triclinic Zn2Cd3S3Se2 (P1, No. 1) was studied in PET-OMAD-S (machine-learned potential), where its unit cell volume equals 235.8 Å³ and its number of formula units Z equals 1.